Calculated properties

Within r2SCAN, ScRhSb2 in P-3m1 is found to have an unscreened free-carrier plasma energy ħω_p of 3.27 eV, a ħω of the lowest plasmon of 16.59 eV, a solar absorptance at zero transmittance of 50 %, a visible light transmittance of a 10 nm film of 24 %, a hyperbolic bandwidth of 0.00 eV and an average interband contribution to Im(ε) in the 800–2500 nm range of 21.